Sc6C (space group P-31m, no. 162); GGA-PBEsol; unit cell volume: 149.4 Å³; number of formula units Z: 1
GaAs (space group P63/mmc); revTPSS; cell volume V (Z = 2): 75.30 Å³
Zn4TeSe2S (space group P-42m, no. 111); GGA-PBEsol; unit cell volume: 183.1 Å³; number of formula units Z: 1; volume per atom: 22.89 Å³
Rb3VTe3Se (space group R3m, no. 160); r2SCAN+rVV10; conventional cell volume (hexagonal axes): 938.2 Å³; number of atoms in the cell: 24
Pb2SrS3 (space group P-3m1); r²SCAN; unit cell volume (6 atoms): 162.6 Å³
Co3Al (space group Fm-3m); GGA-PBEsol; volume of the conventional unit cell (16 atoms): 175.5 Å³
Rb2Cu2OSe (space group Amm2); r2SCAN+D3(BJ); volume of the conventional unit cell: 329.4 Å³; number of formula units Z: 2; volume per atom: 27.45 Å³
beta-lanthanum metal; PET-OMAD-S (machine-learned potential); cell volume: 135.0 Å³; number of atoms in the cell: 4
CsSbO(OH)4 (space group P-1, no. 2); r²SCAN; unit cell volume: 275.7 Å³; number of atoms in the cell: 22
K2CdSnS4 (space group C2); GGA-PBEsol; unit-cell volume: 447.6 Å³; number of atoms in the cell: 16
Ba2Au2AsP (space group P-6m2, no. 187); r2SCAN+rVV10; volume of the unit cell: 157.4 Å³; number of formula units Z: 1
cubic CaSiO3 perovskite (space group Pm-3m); DFT-LDA; volume of the conventional unit cell: 44.29 Å³; number of formula units Z: 1
Ti2Mo (space group Pnma, no. 62); r²SCAN; volume of the conventional unit cell: 196.6 Å³; number of formula units Z: 4; volume per atom: 16.38 Å³
InBN2 (space group P-4m2); optB88-vdW; unit-cell volume (Z = 1): 40.64 Å³; volume per atom: 10.16 Å³
Zn2STe (space group P3m1); r²SCAN; unit cell volume: 94.94 Å³; number of formula units Z: 1
NbMoCr2C2 (space group P4mm, no. 99); r²SCAN; conventional cell volume: 67.34 Å³; number of formula units Z: 1
GaAlTe2 (space group Cmc2_1, no. 36); r2SCAN+rVV10; volume of the conventional unit cell: 1494 Å³; number of formula units Z: 12
Ta2NbPd (space group P4/mmm, no. 123); r2SCAN-L; cell volume V (4 atoms): 69.05 Å³
Th2Fe2Cl (space group P6_3/mmc, no. 194); r²SCAN; cell volume: 239.5 Å³; number of atoms in the cell: 10
In2Al2As3Sb (space group Pmm2, no. 25); r²SCAN; unit-cell volume: 216.2 Å³; number of formula units Z: 1; volume per atom: 27.03 Å³
NiSb2 (nickel diantimonide) (space group Pnnm, no. 58); GGA-PBEsol; volume of the unit cell: 123.9 Å³; number of formula units Z: 2
Ga4Te2SeS (space group P3m1, no. 156); SevenNet-l3i5+D3(BJ) (machine-learned potential); unit cell volume (8 atoms): 216.4 Å³
Ge2Si (space group P-3m1, no. 164); MACE-MPA-0 (machine-learned potential); unit-cell volume: 133.5 Å³; number of formula units Z: 2; volume per atom: 22.26 Å³
CoNiCu (space group I4mm, no. 107); GGA-PBEsol; cell volume V: 64.25 Å³; number of atoms in the cell: 6